First-principles data

formula	space group	case	method	remark	result
PdCo<sub>6</sub>La<sub>12</sub>	Im-3	-	r2SCAN	-	shortest Co–Co distance 2.27 angstrom; closest La–Co contact distance 2.78 angstrom; closest La–Pd contact distance 3.64 angstrom
Cu2Ga2SeS3	C2	(20-1) surface, ending in S over Ga, from the bulk band edges	r2SCAN	-	surface electron affinity (EA) 4.27 eV
Fe<sub>3</sub>CrTe<sub>4</sub>	P-43m	-	MACE-MPA-0 (machine-learned potential)	-	enthalpy of formation 0.13 eV/atom
ordered Cu<sub>2</sub>SnSe<sub>0.5</sub>S<sub>0.5</sub>Te<sub>2</sub>	Cm	-	r2SCAN	-	mean bond length between the Sn site and its 4 nearest neighbours 2.715 angstrom
Am(BF4)2	C2/m	-	r2SCAN	-	volume 11.8 Å³ per atom
BiFe<sub>2</sub>Ba<sub>3</sub>O<sub>9</sub>	P-3m1	neutral Ba vacancy (VBa) (site 1 of 2), periodic cell with 30 atoms	r2SCAN	doubtful: the cell, or its vacuum, may be too small for this result	average outward breathing displacement of the defect's nearest neighbours 0.017 angstrom
Ni5Ga4Al	P4/mmm	-	r2SCAN	-	bare Drude plasma energy 7.07 eV; lowest of the three principal unscreened plasma energies 6.80 eV; lowest plasmon frequency 17.83 eV; solar absorptance α<sub>s</sub> (opaque) 39 %; light transmittance τ<sub>v</sub> of a 10 nm layer 36 %; width of the hyperbolic region 0.00 eV
WO<sub>3</sub> (tungstic oxide)	Cmcm	-	r2SCAN+SOC	-	thermopower of the undoped material at 900 K assuming DOS-proportional scattering -953 μV/K